We ran PBEsol on VMo3 in Fm-3m and found that its density of states within about 0.2 eV of the Fermi level is 0.532 states/eV per atom, its mean Fermi velocity is 6.438 10⁵ m/s, its shear modulus (Hill average) is 113.0 GPa, its Young's modulus (Hill average) is 296.4 GPa, its elastic constant C11 is 463.1 GPa and its elastic constant C12 is 160.3 GPa.